Computed values

Within HSE06, with r2SCAN's spin-orbit correction, CuScSrTe3 [Cmcm, no. 63] is found to have a computed energy gap of the photodiode's absorbing layer of 0.76 eV.